r2SCAN with HSE06 band edges run on MgTi2O2(PO4)2 [P21/c], O vacancy, site 4e at 0.23 0.16 1.0, in the growth that favours it most (remark: further charges may be stable) finished: formation energy (charge +2, Fermi level at VBM) = -5.63 eV, formation energy (charge +1, Fermi level at VBM) = -2.04 eV
r2SCAN with HSE06 band edges run on SrLaGaO4 [I4mm, #107], N dopant on an O site (N_O), 4b (0 0.5 0.15), allowed μi giving the lowest defect E_form (remark: further charges may be stable) finished: formation energy (charge +3, Fermi level at VBM) = -1.70 eV, formation energy (charge +1, Fermi level at VBM) = 1.10 eV, formation energy (charge 0, Fermi level at VBM) = 2.64 eV, formation energy (charge -1, Fermi level at VBM) = 4.68 eV
r2SCAN+rVV10 with HSE06 band edges run on Cs2NaErCl6 [Fm-3m, #225], Na-on-Cs antisite (Na_Cs), in the growth limit that most favours this defect finished: formation energy (charge 0, Fermi level at VBM) = 0.62 eV, formation energy (charge -1, Fermi level at VBM) = 7.19 eV, formation energy (charge -2, Fermi level at VBM) = 14.10 eV
r2SCAN with HSE06 band edges run on ordered Mg0.75Zn0.25O [Cm, #8], Al dopant on a Zn site (Al_Zn), in the growth limit that most favours this defect (remark: further charges may be stable) finished: formation energy (charge +1, Fermi level at VBM) = -2.88 eV, formation energy (charge 0, Fermi level at VBM) = 1.33 eV
r2SCAN+rVV10 with HSE06 band edges run on chalcopyrite MgSnSb2, Fe dopant on a Sn site (Fe_Sn), in the growth limit that most favours this defect finished: formation energy (charge 0, Fermi level at VBM) = 1.87 eV, formation energy (charge -1, Fermi level at VBM) = 2.01 eV, formation energy (charge -2, Fermi level at VBM) = 2.94 eV, formation energy (charge -3, Fermi level at VBM) = 4.54 eV
r2SCAN+rVV10 with HSE06 band edges run on ordered W0.875Mo0.125Se2 [P-6m2, #187], Mo vacancy (V_Mo), in the growth limit that most favours this defect finished: formation energy (charge +2, Fermi level at VBM) = 4.17 eV, formation energy (charge +1, Fermi level at VBM) = 3.49 eV, formation energy (charge 0, Fermi level at VBM) = 3.45 eV, formation energy (charge -1, Fermi level at VBM) = 3.94 eV, formation energy (charge -2, Fermi level at VBM) = 4.95 eV, formation energy (charge -3, Fermi level at VBM) = 6.46 eV
r2SCAN with HSE06 band edges run on CuInSiS4 [I-4, #82], Ni dopant on a Cu site (Ni_Cu), in the growth limit that most favours this defect finished: formation energy (charge +1, Fermi level at VBM) = -0.58 eV, formation energy (charge 0, Fermi level at VBM) = 0.49 eV, formation energy (charge -1, Fermi level at VBM) = 2.81 eV
r2SCAN with HSE06 band edges run on Zn2GaPN4 [I-4, #82], Al dopant on a Zn site (Al_Zn), 2a site (0, 0, 0), in equilibrium with the host's decomposition products finished: formation energy (charge +1, Fermi level at VBM) = -1.96 eV, formation energy (charge 0, Fermi level at VBM) = 1.88 eV